Computed values

| formula | symmetry | case | method | electronic specific heat coefficient [mJ/(mol K²)] |
|---|---|---|---|---|
| ScTi2As | Cmcm | - | PBEsol+DMFT | 18.756 |
| Pt3Co | Pm-3m | -1.5% biaxial strain in the (001) plane | PBEsol+DMFT | 81.32 |